1. Ti2B2N [P6_3/mmc]: r2SCAN volume of the conventional unit cell (10 atoms) 89.40 Å³, volume per atom 8.940 Å³
2. LuInO3 [Ibca]: r²SCANh volume of the conventional unit cell (80 atoms) 1077 Å³
3. NaScS2 [R3m]: r²SCAN+rVV10 volume of the conventional unit cell (hexagonal axes, Z = 3) 242.3 Å³
4. HfB2O5 [I4_1/amd]: r2SCAN volume of the conventional unit cell 348.2 Å³, number of formula units Z 4
5. TaNbCN [P-6m2]: SevenNet-0 (machine-learned potential) volume of the conventional unit cell 91.39 Å³, number of atoms in the cell 8, volume per atom 11.42 Å³
6. AlBN2 [P-4m2]: r²SCAN-L volume of the conventional unit cell (Z = 1) 32.34 Å³
7. Sc3NbFe4Co2Be2 [Cm]: BEEF-vdW volume of the conventional unit cell (24 atoms) 321.4 Å³, volume per atom 13.39 Å³
8. Na2ReN3 [Cmc2_1]: r2SCAN volume of the conventional unit cell 382.6 Å³, number of atoms in the cell 24, volume per atom 15.94 Å³
9. Al3PAsSb [P3m1]: N12 volume of the conventional unit cell (Z = 2) 279.9 Å³
10. CdI2-type SiS2: PET-OMat-S+D3(BJ) (machine-learned potential) volume of the conventional unit cell (Z = 1) 53.86 Å³
11. Ti4NbN5 [Immm]: PET-OMat-S (machine-learned potential) volume of the conventional unit cell 198.3 Å³, number of atoms in the cell 20, volume per atom 9.917 Å³
12. InB3Sb2As2 [Cm]: LDA volume of the conventional unit cell 294.2 Å³, number of atoms in the cell 16
13. Li2HgS2 [I4/mmm]: HSE06 volume of the conventional unit cell 207.5 Å³, number of atoms in the cell 10, volume per atom 20.75 Å³
14. LaYMn2Ru2P4 [C222]: HSE03 volume of the conventional unit cell 310.4 Å³, number of formula units Z 2, volume per atom 15.52 Å³
15. CsAlTeSe [Immm]: r2SCAN volume of the conventional unit cell 616.2 Å³, number of atoms in the cell 16
16. La5In2Si2 [Cmce]: r2SCAN volume of the conventional unit cell (36 atoms) 1096 Å³